compound; space group; method; result
zircon-type LuPO4; -; AM05; cell volume (Z = 4) 274.9 Å³
alpha-Fe; -; r2SCAN+rVV10; "volume of the conventional unit cell 23.25 Å³; number of atoms in the cell 2"
Zr5Ti7O24; Pc, monoclinic; r²SCAN; conventional cell volume (72 atoms) 772.6 Å³
WMoC; P21/c, monoclinic; PET-MAD-S 1.6 (machine-learned potential); volume of the unit cell (12 atoms) 149.3 Å³
InCu3O2; P2, monoclinic; r²SCAN; "conventional cell volume (12 atoms) 184.6 Å³; volume per atom 15.39 Å³"
InBN2; P3m1; PET-OMAD-S (machine-learned potential); cell volume (4 atoms) 41.86 Å³
Ti3MoGa2; Cmmm, orthorhombic; WC; "volume of the unit cell 184.7 Å³; number of formula units Z 2"
GaH2F; P4/mmm, tetragonal; PBEsol; "volume of the unit cell 45.79 Å³; number of atoms in the cell 4"